Simulation summary

With hybrid DFT (HSE06), we obtain for the (101) facet of Ca5SnTe6 in C2/m (terminated by Ca2Te2 (out of Ca5SnTe6), with Ca5SnTe6 beneath, from the bulk band edges) a surface ionisation energy of 4.57 eV.

Calculations on an O monovacancy in As6O24SrZr4 in R-3 (18f (0.01, 0.18, 0.09)) with r2SCAN with HSE06 band edges (remark: further charges may be stable) yield a trap level Et − Ev (0/2+) of 2.59 eV and a trap depth Ec − Et (0/2+) of 3.81 eV.

Calculations on Li2In2SiS6 in Cc with DFT (r2SCAN) yield a powder SHG coefficient of 4.64 pm/V, a max. d_SHG (all polarizations parallel) of 8.82 pm/V and a Miller δ of 0.093 pm/V.

With dielectric-dependent PBE0, we obtain for Si0.6Zr0.4O1.22N0.52 deposited on 4H-SiC (remark: a learned potential made the glass) a calculated insulator band gap of 5.31 eV.

Calculations on La2NiCuSi4 in Amm2 with DFT (r2SCAN) yield a NN Ni–Si separation of 2.32 Å, a NN Cu–Si separation of 2.38 Å and a NN La–Si separation of 3.13 Å.

With hybrid DFT (HSE06), we obtain for a pair made of an O monovacancy and O-site Cl in alpha-aluminium oxide in R-3c a binding energy of the complex ((Cl_O-V_O) (q = +3) from Cl_O (q = +1) + V_O (q = +2), energy released on pairing) of -0.35 eV, a binding energy of the complex ((Cl_O-V_O) (q = +2) from Cl_O (q = +1) + V_O (q = +1), energy released on pairing) of -0.21 eV, a binding energy of the complex ((Cl_O-V_O) (q = +1) from Cl_O (q = +1) + V_O (q = 0), energy released on pairing) of 0.29 eV and a binding energy of the complex ((Cl_O-V_O) (q = 0) from Cl_O (q = +1) + V_O (q = -1), energy released on pairing) of 1.56 eV.

Calculations on In3V4 in P6/mmm with DFT (r2SCAN) (remark: not the ground state; doubtful) yield a V/N of 17.4 Å³ per atom.

With DFT (r2SCAN), we obtain for FeO6RuSr in P-31m (remark: not the ground state) an enthalpy of formation of -1.64 eV atom⁻¹.

With r2SCAN+rVV10, we obtain for the (0001) facet of Nb2C (niobium hemicarbide) in P-3m1 an E_surf of 2.90 J/m^2.

Calculations on Cs3IS4SiSr in P21/c with DFT (r2SCAN) yield an electronic dielectric permittivity εel (r2SCAN meta-GGA) of 3.39.

Calculations on Ca5GeSe6 in C2/m with r2SCAN+rVV10 and r2SCAN yield a hole Fröhlich parameter αh of 3.92, a hole polaron binding energy of 95 meV, a polaron mass for holes of 4.2 m_0 and a mean longitudinal optical phonon energy of 23 meV.

With r2SCAN+rVV10, we obtain for C24H16Cu2FeI4N8 in P-1 an elastic constant C24 of 1.7 GPa, an elastic constant C25 of -1.8 GPa, an elastic constant C26 of -3.6 GPa, an elastic constant C34 of 1.8 GPa, an elastic constant C35 of -8.5 GPa and an elastic constant C36 of 0.1 GPa.

With PBEsol+SOC, we obtain for Nb2Fe3Ni in R-3m (spins parallel) a magnetic moment of 0.45 μB/atom.

With r2SCAN with HSE06 band edges, we obtain for Sn on C's site in Si2(CN2)N2 in Aea2 (in equilibrium with the phases into which the crystal would decompose) (remark: further charges may be stable) an E_f(q = +3, EF = E_VBM) of 3.23 eV, an E_f(q = +2, EF = E_VBM) of 2.92 eV, an E_f(q = +1, EF = E_VBM) of 3.40 eV, an E_f(q = 0, EF = E_VBM) of 4.32 eV, an E_f(q = -1, EF = E_VBM) of 7.07 eV and an E_f(q = -2, EF = E_VBM) of 10.74 eV.

Calculations on Fm-3m ThGe(100) on Pm-3m ThTe(100) with r2SCAN+rVV10 yield an ideal work of separation of 2.45 J/m^2, a shortest interatomic distance across the interface of 2.86 Å and a work function difference (ThGe minus ThTe) of -0.12 eV.

Calculations on ScTe3 in Cmcm with r2SCAN+rVV10 yield a real part of the relative permittivity at 633 nm of -0.66 and an imaginary permittivity ε″ at 633 nm of 11.